{"compound": "YAlCO", "space_group": "P63mc", "method": "r2SCAN with independent particles and HSE06's gap, at long wavelengths", "long-wave birefringence by independent particles": 0.212, "long-wave refractive index by independent particles": 2.50}
{"compound": "rhombohedral W6ThS8", "space_group": "R-3, rhombohedral", "method": "an independent-particle absorption spectrum (r2SCAN, shifted to HSE06's gap)", "long-wave birefringence by independent particles": 0.265, "spread of the onset of absorption between polarisations [eV]": 0.00, "long-wave refractive index by independent particles": 3.89, "electronic permittivity by independent particles": 15.14, "limiting solar efficiency of a film 100 nm thick [%]": 26.8, "computed height of the onset of absorption above the band gap [eV]": 0.14}